DFT results

HSE predicts that Ca2TiGeO6 in #87 has a photon energy at which the absorption coefficient reaches 10 μm⁻¹ of 5.236 eV, a reflectivity at 589 nm of 11.81 %, a real part of the complex refractive index at 589 nm of 2.047, a 589 nm extinction coefficient of 0.000, a real part of the complex refractive index at 193 nm of 1.851 and a 193 nm extinction coefficient of 0.875.